Simulation summary

CsAgLaBr6 [C2]
functional: r2SCAN+rVV10
occupied La 4f band centre relative to the VBM: -1.23 eV
number of electrons in occupied 4p states per Br atom: 5.5
occupied Br 4p band centre relative to the VBM: -1.64 eV

Cs4La3BiS8 [R-3m, no. 166]
functional: r2SCAN+rVV10
occupied Bi 6s band centre relative to the VBM: -9.38 eV
number of electrons in occupied 6p states per Bi atom: 2.1
number of electrons in occupied 3p states per S atom: 4.9
occupied S 3p band centre relative to the VBM: -1.14 eV